First-principles data

Crystal  Symmetry  Theory  Result
Mg2Ga3Al3  Pmmm  r2SCAN  unscreened Drude plasma energy 9.54 eV; lowest bare plasma energy over all polarisations 9.40 eV; energy of the lowest plasmon mode 14.18 eV; localized surface plasmon resonance quality factor −ε1/ε2 at 633 nm 1.4; solar energy absorption of an opaque layer 13 %; VLT (10 nm film) 9 %
Cs2HfS3  Cmcm  HSE06  calculated minimum direct band gap 2.98 eV